First-principles data

crystal & symmetry & functional & abs. cross section per particle volume (small sphere in water, 400–700 nm) [μm²/μm³] & abs. cross section per particle volume (small sphere in water, 700–1350 nm) [μm²/μm³] \\
\hline
BiMn$_6$O$_8$(PO$_4$) & F$\bar{4}$3m & r²SCAN+U & 8.0 & 5.5 \\
Y6SnSb2Te3 & C2/m & r²SCAN+rVV10 & 13 & 10 \\
La$_5$InS$_4$ & I4/m & r²SCAN+rVV10 & 29 & 11 \\
Pd$_8$Sn$_2$Bi & Immm & r2SCAN & 21 & 4.7 \\
SrCu$_4$Bi & F$\bar{4}$3m & r2SCAN & 14 & 3.2 \\
SrRu$_2$GeN & Cmcm & r2SCAN & 14 & 6.1 \\
Np$_2$Ir$_3$Zn & R$\bar{3}$m & r2SCAN & 11 & 3.9 \\
Sr$_2$Ir$_3$AuGa$_4$ & P$\bar{4}$m2 & r2SCAN & 19 & 5.1 \\
Tb$_4$Ir$_7$Ge$_6$ & Im$\bar{3}$m & r2SCAN & 8.2 & 2.6 \\
LaY$_4$Bi$_5$ & Immm & r²SCAN+rVV10 & 11 & 4.2 \\
Sc10Ge6C & P-31m & r2SCAN & 14 & 5.1 \\
Pt$_3$Al & Pm$\bar{3}$m & r2SCAN & 8.9 & 3.5 \\
Sr2N & R-3m & r²SCAN+rVV10 & 13 & 14 \\
TiV$_3$Zn$_2$C$_2$ & P3m1 & r2SCAN & 14 & 4.8 \\
SrRhAgGe & P4/nmm & r2SCAN & 24 & 7.1 \\
Ca$_8$AuGa$_2$ & C2/m & r2SCAN & 31 & 6.4 \\